Calculated properties

Calculations on CsRbLa2Th2Ti2O12 (space group P1) with r²SCAN yield a conventional cell volume (20 atoms) of 298.0 Å³.

With r²SCAN, we obtain for Hf4AuSiC2 (space group P-6m2) a conventional cell volume (Z = 1) of 127.4 Å³.

With r²SCAN, we obtain for CaZr2TeO8 (space group Cmmm) a conventional cell volume (Z = 2) of 307.7 Å³ and a volume per atom of 12.82 Å³.

With GGA-PBEsol, we obtain for the calcium gold nickel phosphide CaAuNiP2 (space group I-4m2) a conventional cell volume (10 atoms) of 160.7 Å³.

With r2SCAN+rVV10, we obtain for PtGeTe (space group P2_13) a conventional cell volume (Z = 4) of 246.7 Å³.

With LDA, we obtain for D03 Fe3Al a conventional cell volume of 176.1 Å³ and a number of formula units Z of 4.

Calculations on the gold bismuth oxide AuBiO4 (space group I-4) with PET-MAD-S 1.6 (machine-learned potential) yield a conventional cell volume of 187.5 Å³, a number of atoms in the cell of 12 and a volume per atom of 15.63 Å³.

With r2SCAN+U, we obtain for the gallium vanadium oxide GaVO3 (space group P-1) a conventional cell volume of 108.7 Å³ and a number of formula units Z of 2.

Calculations on the cadmium zinc oxide Cd4ZnO5 (space group I4/mmm) with LDA yield a conventional cell volume of 243.1 Å³, a number of formula units Z of 2 and a volume per atom of 12.16 Å³.

With r²SCAN, we obtain for Na2HgSn intermetallic (space group P4/nmm) a conventional cell volume (8 atoms) of 200.0 Å³ and a volume per atom of 25.00 Å³.

Calculations on Pb5S2Se2Te (space group R-3m) with PET-OMat-S (machine-learned potential) yield a conventional cell volume (hexagonal axes) of 894.0 Å³ and a number of formula units Z of 3.

Calculations on IrSiTe (space group P21/c) with r2SCAN+rVV10 yield a conventional cell volume of 231.2 Å³ and a number of atoms in the cell of 12.

Calculations on ZrTi3Co2Ni2Ge4 (space group Pm) with r2SCAN+rVV10 yield a conventional cell volume of 167.8 Å³ and a number of formula units Z of 1.

With LDA, we obtain for the palladium silver telluride Pd8AgTe2 (space group C2/m) a conventional cell volume (22 atoms) of 349.0 Å³.

Calculations on YHOSe (space group P2_1/m) with MACE-MPA-0 (machine-learned potential) yield a conventional cell volume of 137.5 Å³ and a number of formula units Z of 2.

With GGA-PBEsol, we obtain for TaAu3 intermetallic (space group P4/nmm) a conventional cell volume (8 atoms) of 137.7 Å³.

With GAM, we obtain for Y3Zn2Al (space group P4/mmm) a conventional cell volume of 138.8 Å³, a number of atoms in the cell of 6 and a volume per atom of 23.13 Å³.

With PET-OMat-S (machine-learned potential), we obtain for Ag4CuNiAl2Te8 (space group C2) a conventional cell volume (Z = 2) of 946.5 Å³.

Calculations on Mg2As2O7 (space group P2_1/c) with r²SCAN yield a conventional cell volume of 258.3 Å³ and a number of formula units Z of 2.

With r²SCAN, we obtain for the hafnium tantalum molybdenum carbide Hf3TaMo4C8 (space group P2/m) a conventional cell volume (16 atoms) of 176.8 Å³.

Calculations on TaNbRu4 intermetallic (space group P-3m1) with PET-OMat-S (machine-learned potential) yield a conventional cell volume (12 atoms) of 187.1 Å³.

With rigid-ion Morse (force field), we obtain for the magnesium zinc oxide Mg2Zn3O5 (space group I-4m2) a conventional cell volume of 236.8 Å³, a number of atoms in the cell of 20 and a volume per atom of 11.84 Å³.

With r²SCAN, we obtain for the tantalum molybdenum gallium carbide TaMo3Ga2C2 (space group P3m1) a conventional cell volume of 108.0 Å³ and a number of atoms in the cell of 8.

Calculations on Ti5AgAl4 intermetallic (space group P4/mmm) with r²SCAN yield a conventional cell volume (Z = 1) of 162.5 Å³ and a volume per atom of 16.25 Å³.